Computed values

RuAgCu2 (space group P4/mmm) | r2SCAN | unit cell volume: 53.94 Å³ | number of atoms in the cell: 4
Li3PSe2S2 (space group Fmm2) | PET-OMat-S+D3(BJ) (machine-learned potential) | unit cell volume: 643.6 Å³ | number of atoms in the cell: 32
Au2ZnSnSe4 (space group I-42m) | PBEsol | unit cell volume: 408.6 Å³ | number of formula units Z: 2
Zr2TcRu (space group Fm-3m) | r2SCAN | unit cell volume: 278.6 Å³ | number of formula units Z: 4
TiAu3 (space group Pm-3m) | PBEsol | unit cell volume (4 atoms): 67.92 Å³
MgZnO2 (space group Pmmn) | PBEsol | unit cell volume: 76.37 Å³ | number of atoms in the cell: 8 | volume per atom: 9.546 Å³
MnZnO2 (space group Cm) | PBE | unit cell volume: 102.8 Å³ | number of atoms in the cell: 8 | volume per atom: 12.85 Å³
Ag2InSn (space group Amm2) | SG4 | unit cell volume: 165.2 Å³ | number of formula units Z: 2
D019 AlZr3 | EAM (force field) | unit cell volume (Z = 2): 178.7 Å³
PtNiCu (space group P3m1) | EAM (force field) | unit cell volume (3 atoms): 36.73 Å³
ZrNb5N6 (space group R32) | PET-MAD-S 1.6 (machine-learned potential) | unit cell volume (hexagonal axes, Z = 3): 392.5 Å³
MgCd2Bi2 (space group P-3m1) | r2SCAN | unit cell volume: 142.6 Å³ | number of formula units Z: 1